formula & space group & theory & reflectance (λ = 450 nm) [%] & reflectance (λ = 550 nm) [%] & reflectance (λ = 633 nm) [%] & reflectance (λ = 650 nm) [%] \\
\hline
monoclinic Pd$_{5}$Au$_{5}$In$_{2}$ & C2/m, no. 12 & DFT-r2SCAN & 50 & 59 & 63 & 64 \\